Computed values

Calculations on Ca4Au5In in P4/mmm with DFT (r2SCAN) yield an interband part of Im ε(ω) at a photon energy of 3 eV of 6.0 and an interband part of Im ε(ω) at a photon energy of 5 eV of 5.4.